We ran r²SCAN on a (111) slab of Co$_4$MgSc (F$\bar{4}$3m) (half a layer of Co termination above Sc and, on the other side, half a layer of Co termination above Mg) and found that its mean surface energy is 1.95 J/m² and its mean tensile surface stress averaged over directions is 2.2 N/m.
We ran r²SCAN on the (0001) surface of Ba7Al13 (P-3m1) (ending in Ba over Al and, on the other side, ending in Al over Ba) and found that its mean surface energy is 0.55 J/m² and its mean tensile surface stress averaged over directions is 0.6 N/m.